Calculated properties

With r²SCAN, we obtain for (H₃O)CoCl₃ (P6₃) a unit cell volume (16 atoms) of 251.8 Å³ and a volume per atom of 15.74 Å³.
With r²SCAN, we obtain for MgMoB₄ (P6/mmm) a unit cell volume of 54.30 Å³ and a number of atoms in the cell of 6.
Calculations on Na3LiPu2Te6 (C2/m) with r2SCAN+rVV10 yield a unit cell volume (24 atoms) of 741.1 Å³ and a volume per atom of 30.88 Å³.
With PET-OMAD-S (machine-learned potential), we obtain for Cs₂PdS₂ (Cmc2₁) a unit cell volume (20 atoms) of 578.2 Å³.
With RPBE, we obtain for Be (P63/mmc) a unit cell volume (2 atoms) of 16.22 Å³ and a volume per atom of 8.110 Å³.
Calculations on Ti₂VTc (Fm-3m) with r²SCAN yield a unit cell volume (Z = 4) of 245.3 Å³.
Calculations on BaSrTi2O6 (R3m) with MACE-MPA-0 (machine-learned potential) yield a unit cell volume (hexagonal axes) of 387.8 Å³ and a number of atoms in the cell of 30.
Calculations on AuRe₃Se₄ (P-1) with r2SCAN+rVV10 yield a unit cell volume (16 atoms) of 331.7 Å³.